DFT results

With r2SCAN meta-GGA, we obtain for Ba5Hf12N18 (P-31m) a net moment of 0.00 μB/formula unit.
Calculations on γ-VH2 with DFT (PBE) yield a total magnetic moment per formula unit of 0.00 μB.
Calculations on cubic Sc9Ru4Rh3 (Pm-3m) with r2SCAN meta-GGA yield a magnetic moment per formula unit of 0.00 μB.
With r²SCAN+rVV10, we obtain for orthorhombic CoAlO4 (Cmmm) (remark: another spin order may be lower) a total magnetic moment of 2.00 μB/formula unit.
With r²SCAN+rVV10, we obtain for KGeCl3 (R-3) a net moment of 0.00 μB/formula unit.
Calculations on orthorhombic Hf7Si (Fmmm) with r2SCAN meta-GGA yield a net moment per formula unit of 0.00 μB.
Calculations on Gd4BiSbS4 (P4/mmm) with DFT (PBEsol) (remark: another spin order may be lower) yield a total magnetization per formula unit of 27.71 μ_B.
With PBEsol+SOC, we obtain for cubic K2ReCl6 (remark: not the ground state) a total magnetic moment per formula unit of 2.88 μB.